* Cu2Cr3GeS8 (R-3m), at 600 K: DFT-r2SCAN (remark: metallic, and in good metals electrons carry most of the heat; the lattice part leaves out scattering by electrons, so may be too high) lattice heat conductivity 5.9 W m-1 K-1, κ$_{L}$ (isotopically pure) 6.0 W m-1 K-1, lattice thermal conductivity of a polycrystal with 100 nm grains 3.2 W m-1 K-1, phonon thermal diffusivity D$_{ph}$ 2.5 mm²/s, volumetric heat capacity at constant volume 2.33 MJ/(m³ K), heat-capacity-weighted anharmonic phonon linewidth as a percentage of frequency 2.8